[r²SCAN] Ir3Ge (I4/mcm): volume of the conventional unit cell (Z = 4) = 228.3 Å³, volume per atom = 14.27 Å³
[HSE06] SnSO₄ (#62): volume of the conventional unit cell = 392.6 Å³, number of atoms in the cell = 24, volume per atom = 16.36 Å³
[PBE] Zr3CN2 (Immm): volume of the conventional unit cell (12 atoms) = 149.8 Å³
[r2SCAN+rVV10] CdIn2I4 (I-42m): volume of the conventional unit cell = 525.6 Å³, number of formula units Z = 2
[r²SCAN] Y2PdSi (Amm2): volume of the conventional unit cell = 180.3 Å³, number of atoms in the cell = 8
[PET-MAD-S 1.6 (machine-learned potential)] Ti₂CSi MAX phase: volume of the conventional unit cell = 103.1 Å³, number of atoms in the cell = 8, volume per atom = 12.89 Å³
[MACE-MPA-0 (machine-learned potential)] ScYO₂H₂ (#115): volume of the conventional unit cell (12 atoms) = 131.2 Å³
[SevenNet-0+D3(BJ) (machine-learned potential)] CdZnTe2 (P3m1): volume of the conventional unit cell = 125.4 Å³, number of formula units Z = 1, volume per atom = 31.35 Å³
[r²SCAN] GaIn₆N₆Sb (#160): volume of the conventional unit cell (hexagonal axes) = 729.0 Å³, number of formula units Z = 3
[r²SCAN] Rh (I4/mmm): volume of the conventional unit cell (2 atoms) = 28.11 Å³
[PBE] AgCo (#51): volume of the conventional unit cell = 58.45 Å³, number of atoms in the cell = 4
[MACE-MPA-0 (machine-learned potential)] PtCoAl4 (I422): volume of the conventional unit cell = 181.5 Å³, number of atoms in the cell = 12
[PBE] ZrSiO₄ (#216): volume of the conventional unit cell = 570.4 Å³, number of atoms in the cell = 24, volume per atom = 23.77 Å³
[HSE06] In₂BAs₃ (#139): volume of the conventional unit cell = 238.0 Å³, number of atoms in the cell = 12
[r2SCAN+D4] 3C-GaP: volume of the conventional unit cell (Z = 4) = 160.2 Å³
[PET-OMat-S (machine-learned potential)] SrAsFeSnO₆ (#146): volume of the conventional unit cell (hexagonal axes) = 403.8 Å³, number of atoms in the cell = 30
[r²SCAN] Au₄AgCu₂ (#55): volume of the conventional unit cell (14 atoms) = 232.3 Å³
[PBEsol] Al₂MgGeN₄ (#82): volume of the conventional unit cell (16 atoms) = 177.0 Å³
[HSE06] Au₂TiNb₂ (#139): volume of the conventional unit cell = 172.7 Å³, number of atoms in the cell = 10, volume per atom = 17.27 Å³
[PET-OMAD-S (machine-learned potential)] VWSi₄ (#123): volume of the conventional unit cell (6 atoms) = 77.72 Å³
[r²SCAN] SnCsCl₃ (#62): volume of the conventional unit cell = 650.7 Å³, number of formula units Z = 4
[r2SCAN+D4] monoclinic GaTlSe₂: volume of the conventional unit cell (Z = 16) = 1881 Å³
[PET-MAD-S 1.6 (machine-learned potential)] Zn₂MgO₃ (#31): volume of the conventional unit cell = 141.7 Å³, number of atoms in the cell = 12
[PBEsol] L12 Co₃V: volume of the conventional unit cell (4 atoms) = 41.63 Å³
[optB88-vdW] SnSSe (P-3m1): volume of the conventional unit cell (Z = 2) = 152.6 Å³
[r²SCAN] BeBaTe₂ (#15): volume of the conventional unit cell (Z = 4) = 512.3 Å³
[LDA] WReS₂Se₂ (#156): volume of the conventional unit cell (6 atoms) = 107.1 Å³
[OFR2] FeB-type HfSi: volume of the conventional unit cell = 133.7 Å³, number of formula units Z = 4
[r²SCAN] zinc-blende GeSi (#216): volume of the conventional unit cell = 170.5 Å³, number of formula units Z = 4
[PBEsol] GaCu₃Au₃ (#176): volume of the conventional unit cell = 204.4 Å³, number of atoms in the cell = 14
[r2SCAN0] D024 Pd₃Ti (#194): volume of the conventional unit cell = 231.7 Å³, number of formula units Z = 4
[HSE06] HgZn3S2Se2 (Pmm2): volume of the conventional unit cell = 183.4 Å³, number of formula units Z = 1